First-principles data

CaAuF<sub>5</sub> (calcium gold fluoride) [P-1] was studied in r2SCAN, where its closest Au–F contact distance equals 1.92 Å and its closest Ca–F contact distance equals 2.14 Å.
the Y-Pt-Al compound Y<sub>2</sub>Pt<sub>2</sub>Al [C2/c] was studied in r2SCAN, where its closest Pt–Al contact distance equals 2.57 Å and its closest Y–Pt contact distance equals 2.96 Å.
Within r2SCAN, the Ca-Pd-Pt compound Ca<sub>3</sub>PdPt<sub>2</sub> [Cmmm] is found to have a closest Ca–Pt contact distance of 2.97 Å and a closest Ca–Pd contact distance of 3.01 Å.
Au<sub>8</sub>SnSb<sub>6</sub> (gold tin antimonide) [P-1] was studied in r2SCAN, where its closest Au–Sb contact distance equals 2.68 Å and its closest Au–Sn contact distance equals 2.85 Å.
Within r2SCAN, CdO (cadmium oxide) [I4/m] is found to have a closest Cd–O contact distance of 2.12 Å.
PbPuO5 [C2/c] was studied in r2SCAN, where its closest Pu–O contact distance equals 1.83 Å and its closest Pb–O contact distance equals 2.37 Å.
ZrNi<sub>2</sub>Ge<sub>2</sub> (zirconium nickel germanide) [P4/nmm] was studied in r2SCAN, where its closest Ni–Ge contact distance equals 2.27 Å and its closest Zr–Ge contact distance equals 2.90 Å.
Within r2SCAN, the Ti-Mo-Ni compound Ti<sub>5</sub>MoNi<sub>4</sub> [P4/mmm] is found to have a closest Ti–Ni contact distance of 2.58 Å and a closest Ti–Mo contact distance of 2.66 Å.
Ca<sub>3</sub>Ga<sub>4</sub>Ge<sub>6</sub> (calcium gallium germanide) [C2/m] was studied in r2SCAN, where its nearest-neighbour spacing d(Ge–Ge) equals 2.48 Å, its closest Ga–Ge contact distance equals 2.50 Å, its closest Ca–Ge contact distance equals 2.91 Å and its closest Ca–Ga contact distance equals 3.05 Å.
SrPd<sub>2</sub>Sb<sub>2</sub> (strontium palladium antimonide) [P2<sub>1</sub>/m] was studied in r2SCAN, where its closest Pd–Sb contact distance equals 2.65 Å and its closest Sr–Pd contact distance equals 3.38 Å.
Within r2SCAN+rVV10, Sr<sub>2</sub>Ag<sub>3</sub>InSb<sub>4</sub> (strontium silver indium antimonide) [P-4m2] is found to have a closest Ag–Sb contact distance of 2.68 Å, a closest In–Sb contact distance of 2.91 Å and a closest Sr–Sb contact distance of 3.60 Å.
the Y-Hf-Zn compound Y<sub>5</sub>HfZn<sub>6</sub> [Immm] was studied in r2SCAN, where its closest Hf–Zn contact distance equals 2.86 Å and its closest Y–Zn contact distance equals 2.97 Å.
Within r2SCAN+U, Ba<sub>2</sub>CoF<sub>6</sub> (barium cobalt fluoride) [I4/mmm] is found to have a closest Co–F contact distance of 1.96 Å and a closest Ba–F contact distance of 2.60 Å.
Ti10Ge3As3 [P-62m] was studied in r2SCAN, where its closest Ti–As contact distance equals 2.56 Å, its closest Ti–Ge contact distance equals 2.56 Å and its nearest-neighbour spacing d(Ti–Ti) equals 2.58 Å.
Tl2TiBr6 [Fm-3m] was studied in r2SCAN+rVV10, where its closest Ti–Br contact distance equals 2.50 Å and its closest Tl–Br contact distance equals 3.61 Å.
the Tb-Os compound Tb<sub>3</sub>Os [Pnma] was studied in r2SCAN, where its closest Tb–Os contact distance equals 2.73 Å.
the Cr-Fe compound Cr<sub>5</sub>Fe<sub>3</sub> [Cmmm] was studied in r2SCAN, where its nearest-neighbour spacing d(Fe–Fe) equals 2.45 Å, its closest Cr–Fe contact distance equals 2.50 Å and its nearest-neighbour spacing d(Cr–Cr) equals 2.56 Å.
Within r2SCAN, the Ir-Pt-Sn compound IrPtSn<sub>2</sub> [Pmma] is found to have a closest Ir–Sn contact distance of 2.68 Å and a closest Pt–Sn contact distance of 2.75 Å.
Within r2SCAN, the Sr-Mg-Rh compound SrMg<sub>2</sub>Rh [Cmcm] is found to have a closest Mg–Rh contact distance of 2.72 Å and a closest Sr–Rh contact distance of 3.17 Å.
Na<sub>2</sub>LiBe<sub>2</sub>H<sub>7</sub> (sodium lithium beryllium hydride) [P-42<sub>1</sub>m] was studied in r2SCAN, where its closest Be–H contact distance equals 1.42 Å, its closest Li–H contact distance equals 1.82 Å and its closest Na–H contact distance equals 2.29 Å.
Tl3US4 [Cmmm] was studied in r2SCAN+rVV10, where its closest U–S contact distance equals 2.52 Å and its closest Tl–S contact distance equals 3.06 Å.
Within r2SCAN, Rh4PtGa5 [P4/mmm] is found to have a closest Rh–Ga contact distance of 2.59 Å and a closest Pt–Ga contact distance of 2.72 Å.
Within r2SCAN, Co2RhAl3 [P4/mmm] is found to have a closest Co–Al contact distance of 2.47 Å and a closest Rh–Al contact distance of 2.56 Å.
Within r2SCAN, Nb5Ru6Sb [Immm] is found to have a closest Ru–Sb contact distance of 2.65 Å and a closest Nb–Ru contact distance of 2.66 Å.